Computed values

formula & symmetry & case & measured & method & remark & result \\
\hline
In$_4$NbRh$_5$ & P4/mmm, No. 123 & - & - & DFT-r2SCAN & - & absorption of a small sphere in water (400 to 700 nm) 17 μm²/μm³; absorption of a small sphere in water (700 to 1350 nm) 5.5 μm²/μm³ \\
HgHo$_2$O$_4$ & C2/m, No. 12 & - & - & DFT-r2SCAN & - & elastic constant (C11) 226 GPa; elastic constant (C12) 108 GPa; elastic constant (C13) 92.9 GPa; elastic constant (C22) 197 GPa; elastic constant (C23) 77.1 GPa; elastic constant (C33) 220 GPa \\
CdSc2ZrO & P4/mmm & - & - & DFT-r2SCAN & - & formation energy -1.41 eV per atom \\
I$_8$Li$_6$Zn & Fm-3m, No. 225 & - & - & r2SCAN shifted to the HSE06 gap + spin-orbit coupling & - & refractive index at long wavelengths 2.06; electronic permittivity 4.25; refractive index at 589 nm 2.13; Abbe number 19; onset of direct absorption at 1 per μm 2.95 eV; computed onset above band gap 0.15 eV \\
CGaLa$_4$ & Cmc2$_1$, No. 36 & - & - & DFT-r2SCAN & metallic, and in good metals electrons carry most of the heat & bulk over shear modulus 2.74; longitudinal sound speed 3.05 km/s; transverse sound speed 1.51 km/s; mean sound speed 1.70 km/s; Debye temperature 165 K; minimum lattice thermal conductivity 0.36 W/(m K) \\
AsSbTe$_3$ & Pnma, No. 62 & - & - & r2SCAN+rVV10 & - & electron mass (along b) 0.13 m_e; electron mass (along a) 0.39 m_e; electron mass (along c) 0.49 m_e \\
Ba$_4$Ga$_4$Se$_{12}$Sn & P-42$_1$c, No. 114 & - & band gap 2.16 eV (tetragonal) & r2SCANh & - & computed band gap 2.53 eV \\
AuPdTaTi & P4mm, No. 99 & - & - & DFT-r2SCAN & - & states at the Fermi level 0.42 per eV per atom \\
monoclinic silver(I) carbonate & - & biaxially strained by +1.5% in the (010) plane & - & DFT-PBEsol & - & lowest optical phonon at the zone centre (negative if imaginary) 14.14 cm⁻¹ \\
monoclinic Sr₂ErPaS₆ & P2₁/c & - & - & DFT-HSE06 & 4f levels left out & computed band gap 3.20 eV \\
MgB$_4$(100)/GeSb$_2$Te$_4$(0001) junction & - & - & - & r2SCAN+rVV10 & - & work of separation 0.49 J/m²; shortest distance across 2.58 Å \\
SrMg4 & I4/m & - & - & DFT-r2SCAN & - & reflectance (450 nm) 77 %; reflectance (550 nm) 80 %; reflectance (633 nm) 81 %; reflectance (650 nm) 81 % \\
Ca$_2$NaO$_4$Rh & Cmmm, No. 65 & - & - & DFT-r2SCAN & - & energy above hull 28 meV/atom; cohesive energy 5.01 eV/atom; density 4.58 g/cm³ \\
La$_3$Pd$_2$Rh & Cmmm, No. 65 & - & - & DFT-r2SCAN & - & permittivity at 633 nm (ε1) 4.3; permittivity at 633 nm (ε2) 20 \\
HfNb$_3$O$_{24}$P$_6$ & R3, No. 146 & - & - & DFT-r2SCAN & - & net spin moment (with spin-orbit coupling) 0.99 μB per formula unit \\
B$_2$Be$_3$C & Pnma, No. 62 & element: B & - & r2SCAN-L & - & mean shielding of ¹¹B 158.5 ppm; spread of ¹¹B's shielding between its sites 65.3 ppm \\